Simulation summary

formula, space group, method, hyperbolic spectral bandwidth Δ(ħω) [eV], average interband ε₂ between 800 and 2500 nm
ZrAu2Zn, Pmmn, r²SCAN, 0.00, 29
Ca5Cu2Ag, I4/mcm, r²SCAN, 0.00, 38
Ni6IrZn5, Immm, r²SCAN, 0.00, 58
La5Ni2Te, I4/mcm, r²SCAN, 0.00, 43
Y3IrCu3, C2/m, r²SCAN, 0.00, 37
Ba4Ag5Au2, P2/m, r²SCAN, 0.00, 29
NbNi5Cu2, I4/mmm, r²SCAN, 0.00, 53
Y2Pd4Ga3Sn, P-4m2, r²SCAN, 0.00, 39
La3Ni2Ga3, C2/m, r²SCAN, 0.00, 42
LaPtZn4, Pmma, r²SCAN, 0.00, 39
MgZn2Al, Cmcm, r²SCAN, 0.00, 57
ordered Mg0.25Zn0.75Ag, P4/mmm, r²SCAN, 0.00, 5.9
Ca3Zn2Al7, R-3m, r²SCAN, 0.00, 46
Cu2SiTe4, P-42m, r²SCAN+rVV10, 0.00, 11
YRh4GaSn2, R-3m, r²SCAN, 0.00, 32
La8As3PS4, R-3m, r²SCAN+rVV10, 0.00, 0.90